| formula | symmetry | theory | remark | magnetic moment [μB/formula unit] |
|---|---|---|---|---|
| Ag2CdSnSe2S2 | P2/m | r2SCAN+rVV10 | - | 0.00 |
| Pb8Zr7TcO24 | R3 | DFT-r2SCAN | the magnetic order is undecided | 3.00 |
| ScAlSe3 | Ama2 | HSE06+D3 | - | 0.00 |
| Tl2SbAsO6 | P-31c | r2SCAN+rVV10 | - | 0.00 |
| NbVW2 | Immm | DFT-r2SCAN | - | 0.00 |
| MnCr4Al | F-43m | DFT-PBEsol | another spin order may be lower | 1.36 |
| Co2ZnAl | Fm-3m | DFT-r2SCAN | - | 0.00 |
| NbCrPt6 | P4/mmm | r2SCAN+SOC | - | 3.64 |
| NiPd3Cu2 | P4/mmm | DFT-PBEsol | the magnetic order is undecided | 1.23 |
| YAsS4 | P-1 | r2SCAN+rVV10 | - | 0.00 |
| Fe3NiAs2 | I-42d | DFT-r2SCAN | - | 8.01 |
| TaO(AsO4) | Pnma | DFT-r2SCAN | - | 0.00 |
| PtCrSTe | R3m | vdW-DF-cx | another spin order may be lower | 2.39 |
| stannite Cu2CdGeSe4 | I-42m | DFT-HSE06 | - | 0.00 |
| HfHg | P4/nmm | optB86b-vdW | - | 0.00 |
| BiTh2N2 | I4/mmm | r2SCAN+rVV10 | - | 0.00 |
| NaIn3Cl4 | R3m | r2SCAN+rVV10 | - | 0.00 |
| AgZn2GaO4 | I-42m | DFT-r2SCAN | - | 0.00 |
| Eu2Ag2Al | Immm | DFT-PBEsol | another spin order may be lower | 14.05 |
| MnMoP2 | P63/mmc | DFT-PBEsol | other calculations of this phase find no net moment | 1.42 |
| AlFeB2O6 | R-3 | DFT-r2SCAN | not the ground state | 5.0 |
| CdMnBi2 | P4/nmm | HSE03 | - | 0.00 |
| Rb2MnPdBr6 | P4/mbm | r2SCAN+U+rVV10 | - | 0.00 |
| KSrNbVO6 | I4122 | DFT-r2SCAN | the magnetic order is undecided | 1.0 |
| MnRuPdAl | F-43m | DFT (LDA) | not the ground state | 3.93 |
| VSeTe | R3m | DFT-r2SCAN | - | 0.95 |
| CsNb(PO4)2 | C2/m | DFT-r2SCAN | - | 0.00 |
| YAsS | C2/m | DFT-r2SCAN | - | 0.00 |
| stannite-type Cu2CdSiTe4 | - | optB86b-vdW | - | 0.00 |
| B2 MnZn | - | DFT-r2SCAN | - | 0.00 |
| Cu3VTe3Se | R3m | DFT-r2SCAN | - | 0.00 |
| NiIn5Nb6O24 | P-1 | DFT-r2SCAN | - | 0.00 |